Calculated properties

Within HSE, nitrogen incorporated on the oxygen sublattice (N_{O}) in Sr6CaZrB6O18 in R-3 (18f (0.04, 0.16, 0.38)) is found to have a transition level above valence band (+1/0) of 0.82 eV, a transition level below conduction band (+1/0) of 5.26 eV, a transition level above valence band (0/-1) of 2.20 eV and a transition level below conduction band (0/-1) of 3.88 eV.